DFT results

CaTiO3 (calcium titanate) (R-3c, no. 167); B3LYP; theoretical band-gap energy 4.13 eV [experiment: CaTiO3 (Pnma): band gap 3.49 eV]